DFT results

Q: What does r2SCAN give for AgAlMo8Nb4Ti2 [C2/m] (+0.8% uniaxial deformation along [100])?
A: The longest Al–X distance (X = first-shell neighbor) is 2.773 Å and the mean transverse normal strain is -0.243 %.